Computed values

BaAlSiH (No. 156)
functional: DFT-r2SCAN
rms vibrational amplitude of barium along a single axis at T = 0 K: 0.039 Å
rms vibrational amplitude of aluminum along a single axis at T = 0 K: 0.053 Å
rms vibrational amplitude of silicon along a single axis at T = 0 K: 0.054 Å
rms vibrational amplitude of hydrogen along a single axis at T = 0 K: 0.133 Å

Co2RhPt (No. 123)
functional: DFT-r2SCAN
D_calc: 13.2 g/cm³

C3H9Al3NO14P3 (No. 9)
functional: r2SCAN+rVV10
energy spacing of the two uppermost valence bands: 0.00 eV

KReH2Br8 (No. 2)
functional: r2SCAN+rVV10
magnetization M: 0.17 μB per atom

Ti2GaZn3 (R-3m)
functional: DFT-PBEsol
mean atomic volume: 14.5 Å3/atom

Li3NiCo2O6 (No. 12)
functional: r2SCAN+U
calculated smallest valence-to-conduction band separation at the same k-point: 0.30 eV

LaPd6Pt6 (No. 71)
functional: DFT-r2SCAN
formation energy from the elements: -0.36 eV/atom

Ti4SnSb (No. 107)
functional: DFT-r2SCAN
maximum on-site magnetic moment: 0.68 Bohr magnetons
μ0M: 0.00 T
Fermi-level spin polarization magnitude: 0.00 %
lowest energy among non-FM spin configurations, referenced to FM: -5 meV per magnetic atom

Tl3PrDy2Te6 (No. 12)
functional: r2SCAN+rVV10 shifted to the HSE06 gap
long-wavelength refractive index: 3.01
electronic dielectric constant: 9.09
refractive index n (λ = 589 nm): 3.56
optical birefringence (λ → ∞): 0.045
birefringence (λ = 589 nm): 0.036
direct absorption onset at α = 1 μm⁻¹: 2.23 eV

orthorhombic LaGaO3 (Pnma), interstitial Ga
functional: r2SCAN with HSE06 band edges
remark: further charges may be stable
E_ZPL (hole capture, initial charge +1): 3.44 eV
dFC (hole capture, initial charge state +1): 1.01 eV
mean phonon energy ħω for hole capture at q = +1: 59 meV
lower bound to the Huang-Rhys S factor for hole capture at a centre in charge state +1: 17.3
classical barrier for nonradiative hole capture in charge state +1: 1.45 eV
luminescence peak if a centre of charge +1 captures a hole radiatively: 2.43 eV

CePdSn (No. 189)
functional: DFT-r2SCAN
magnitude of the Ce spin magnetic moment with spin-orbit coupling: 0.96 Bohr magnetons

NaPaN2 (No. 166)
functional: DFT-r2SCAN
mean atomic volume: 15.6 Å3/atom

Ti6O (No. 163)
functional: DFT-r2SCAN
F_vib(50 K): 48 meV/atom
F_vib(100 K): 46 meV/atom
F_vib(200 K): 35 meV/atom
F_vib(298 K): 15 meV/atom
F_vib(600 K): -87 meV/atom
F_vib(1000 K): -279 meV/atom

Zn3(AsO4)2·4H2O (No. 2)
functional: DFT-r2SCAN
bulk-to-shear modulus ratio: 2.11
longitudinal speed of sound: 4.82 km/s
transverse sound velocity: 2.60 km/s
mean acoustic wave velocity: 2.90 km/s
θ_Debye: 404 K
theoretical minimum κL: 1.2 W m⁻¹ K⁻¹

MnFe14Si (No. 65), interstitial B atom (B_i)
functional: DFT-r2SCAN
E_bind (single B interstitial): -0.59 eV
relaxation volume of one B interstitial: 8.7 Å^3
change in total magnetic moment of the cell on adding one B atom: -0.33 Bohr magnetons

FrGdZnTe3 (No. 63)
functional: r2SCAN+rVV10
formation energy from the elements: -1.27 eV/atom

Li2PrNpO2Se2 (P4mm)
functional: r2SCAN shifted to the HSE06 gap
long-wavelength refractive index: 2.29
electronic dielectric constant: 5.23
refractive index n (λ = 589 nm): 2.44
optical birefringence (λ → ∞): 0.040
birefringence (λ = 589 nm): 0.007
direct absorption onset at α = 1 μm⁻¹: 2.41 eV

P63mc MoN(10-10) on C2/c V2Se9(110)
functional: r2SCAN+rVV10
remark: this method failed a lab check: work of separation
interface separation energy: 2.25 J/m²

Sb4Te3 (No. 166), Te-site Se (SeTe) (3-fold site), sublattice concentration 1/12
functional: DFT-PBEsol
energy of substitution: -0.13 eV

SmB2C2 (P4/mbm)
functional: DFT-r2SCAN
ħω_p: 5.2 eV
Fermi-surface rms of the electron group velocity: 0.78 ×10⁶ m/s
spin-summed density of states at the Fermi energy: 0.18 per eV per atom
total e–ph coupling constant: 0.46
transport EPC parameter: 0.50
λtr-weighted median phonon energy: 36 meV

magnesium selenide (No. 136)
functional: DSH
calculated Eg (direct): 4.425 eV
observed: MgSe (zinc blende, F-43m): band gap = 4.05 eV (300 K)

PtGeS (No. 29), holes
functional: HSE06 with spin–orbit coupling
peak relaxation-time-normalized power factor at 300 K: 23 ×10¹⁰ W/(m K² s)
peak relaxation-time-normalized power factor at 600 K: 58 ×10¹⁰ W/(m K² s)
peak relaxation-time-normalized power factor at 900 K: 84 ×10¹⁰ W/(m K² s)

Hf3MoMn8 (No. 1)
functional: DFT-r2SCAN
C45: -1.5 GPa
C46: -0.7 GPa
C56: -7.0 GPa

Ba2GaBiP (No. 11)
functional: r2SCAN+rVV10
modulus of rigidity (G): 14.3 GPa
modulus of elasticity in tension: 36.5 GPa
Poisson's ratio ν: 0.28
D_calc: 5.61 g/cm³
modulus of hydrostatic compression: 26.3 GPa
universal anisotropy index (5G_V/GR + KV/KR − 6): 1.0